Computed values

We ran r2SCAN+rVV10 shifted to the HSE06 gap on Cs2TlSbBr6 (P21/c) and found that its refractive index na at 589 nm is 2.42, its refractive index at 589 nm for light polarized along b is 2.47 and its refractive index along c* at a wavelength of 589 nm is 2.62.
We ran r2SCAN+rVV10 on AgBaISe (#166) and found that its mh* (ab plane) is 1.7 m_e and its hole effective mass along c is 2.3 m_e.
We ran r2SCAN with HSE06 band edges on an Y interstitial in LaO12Y7 (#15) (in the growth that favours it most) (remark: further charges may be stable) and found that its formation energy E_f of the defect with charge -3 for a Fermi level at the top of the valence band is 20.26 eV.
We ran r2SCAN on Cs3O6PuRb2 (#12) and found that its hull distance is 0.0 meV per atom, its energy of cohesion is 4.04 eV/atom, its density is 5.73 g/cc and its SOC-corrected formation energy is -2.106 eV/atom.
We ran SOGGA11 on Cu4GeZn (#2) (remark: doubtful: it includes the strain energy of another functional's geometry) and found that its enthalpy of formation is 0.03 eV/atom.
When BrI2NaSr (#11) is calculated with HSE06, the computed VBM–CBM gap is 4.80 eV.
We ran r2SCAN + SOC on Cu2LiS4Sb (#121) and found that its valence-band spin splitting Δv is 0.00 meV, its k-linear spin-splitting coefficient of the valence band is 0.08 eV Å, its SOC-induced conduction-band spin splitting is 0.00 meV and its k-linear conduction-band spin-splitting coefficient is 0.16 eV Å.
We ran r2SCAN on a Mg atom occupying a Hf lattice site paired with a Ti atom occupying a Hf lattice site in HfO4Zr (#7) (an ordered alloy) (remark: the host may rearrange around Mg_Hf–Ti_Hf(+1)) and found that its (0/+) thermodynamic transition level above the valence band edge is 0.14 eV.